Simulation summary

With r2SCAN+rVV10 with HSE06 band edges, we obtain for a film of orthorhombic Sr2Si(100) on cubic Si(100) an E_v(Sr2Si) - E_v(Si) of 0.274 eV and an E_c(Sr2Si) - E_c(Si) of -0.0502 eV.
With r2SCAN meta-GGA, we obtain for Sr2H2Po in I4/mmm, #139 a magnitude of e²qQ/h at the H site of 0.0036 MHz, a highest NQR transition frequency for H of 0.0027 MHz, a V_zz(Po) of 15.0 ×10²¹ V/m² and a Po quadrupolar asymmetry parameter η_Q of 0.00.
With r2SCAN meta-GGA, we obtain for VPt12Al3 in P4/mmm a normalized volume derivative of the magnetic moment, (V/M)(dM/dV) of 2.22 and an inverse volume compressibility of 250 GPa.
Calculations on LaNiIn in P-62m with r2SCAN meta-GGA yield an atomic volume of 22.3 Å^3/atom.
With r2SCAN meta-GGA, we obtain for Ba2Sr6In in Pm a maximum spin moment within an atomic sphere of 0.11 μB.
With r2SCAN+U, we obtain for V2TaTiO6 in P1, #1 a shear elastic modulus of 75.3 GPa, an E of 199 GPa, a Poisson's ratio (μ) of 0.32, a theoretical density of 6.42 g/cc, an inverse volume compressibility of 183 GPa and a universal anisotropy index (5G_V/G_R + K_V/K_R − 6) of 0.40.
Calculations on V2InYO8 in I-4, #82 with DFT (PBEsol) yield an elastic stiffness c13 of 111.3 GPa, an elastic stiffness c33 of 203.1 GPa, an elastic stiffness c44 of 41.26 GPa, a Poisson's ratio (Voigt–Reuss–Hill average) of 0.358, a v_L (polycrystal) of 6.456 km/s and a transverse acoustic velocity v_T in polycrystalline form of 3.032 km/s.
With r2SCAN meta-GGA, we obtain for PtBa2H6 in Cmce, #64 an incompressibility of 39 GPa.
With r2SCAN meta-GGA, we obtain for Zn2TbPN4 in I-42m, #121 a terbium 5d occupation number per atom of 1.6, a band center ε_5d − E_VBM of occupied Tb states of -3.73 eV, a zinc 3d occupation number per atom of 9.9, a band center ε_3d − E_VBM of occupied Zn states of -6.22 eV, a phosphorus 3p occupation number per atom of 1.2 and a band center ε_3p − E_VBM of occupied P states of -5.76 eV.
Calculations on C9H12Cl2NO4P in P-1, #2 with r2SCAN+rVV10 yield an average net Bader charge per C atom of 0.27 e, an average net Bader charge per H atom of 0.18 e, an average net Bader charge per P atom of 3.44 e, an average net Bader charge per O atom of -1.37 e, an average net Bader charge per N atom of -1.28 e and an average net Bader charge per Cl atom of -0.63 e.
Calculations on SrPtGe in I41md with r2SCAN meta-GGA yield a V_zz(Sr) of -2.51 ×10²¹ V/m², a Sr quadrupolar asymmetry parameter η_Q of 0.38, a magnitude of e²qQ/h at the Sr site of 18.5 MHz, a highest NQR transition frequency for Sr of 3.05 MHz, a V_zz(Ge) of -6.44 ×10²¹ V/m² and a Ge quadrupolar asymmetry parameter η_Q of 0.94.
Calculations on Ga2PtIrFe2Ti2 in P-4m2, #115 with r2SCAN meta-GGA yield a magnitude of e²qQ/h at the Ga site of 4.35 MHz and a highest NQR transition frequency for Ga of 2.29 MHz.
Calculations on usovite (Al2MgCaBa2F14) with r2SCAN meta-GGA yield an ε_inf of 2.19, an ionic part of the relative permittivity of 6.76, an index of refraction of 1.48, a birefringence Δn of 0.003, a sub-bandgap reflectance of 0.037 and an electronic polarizability of 17.4 Å³ per formula unit. Measurements on it find a refractive index of 1.441 (usovite, at 589 nm, least principal value).
With r2SCAN+rVV10, we obtain for Fm-3m ThSe(100) on Pm-3m FeCo(110) a work per unit area to separate the interface into two free surfaces of 2.35 J m-2, a shortest interfacial contact distance of 2.54 Å and a contact potential difference of -2.24 eV.
Calculations on Co2CuO3 in P3m1, #156 with r2SCAN+U yield a shear elastic modulus of 55 GPa and an E of 148 GPa.
With r2SCAN meta-GGA, we obtain for GaAlP2 in Pmm2 a ΔH_f of -0.63 eV atom⁻¹.